Computed values

When Pm-3m TbMg(100) on I-42m Cu2CdGeTe4(001) is calculated with r²SCAN+rVV10 (remark: this method failed a lab check: work of separation), the work of separation is 2.93 J/m².
We ran r²SCAN+rVV10 on the 4H SiC (10-10)/TiO2 (110) (P42/mnm) interface and found that its work of separation is 1.54 J/m², its shortest distance across is 1.47 Å and its interface dipole is 0.171 eV.
We ran r²SCAN+rVV10 on the tetragonal Bi2O2Se (101)/monoclinic HgCdO2 (010) interface and found that its work of separation is 0.81 J/m², its shortest distance across is 2.22 Å and its interface dipole is -0.01 eV.
We ran r²SCAN+rVV10 on the cubic ZnSe (100)/orthorhombic InGaN2 (100) [wurtzite (11-20)] interface and found that its work of separation is 1.55 J/m², its shortest distance across is 1.92 Å and its interface dipole is 0.0435 eV.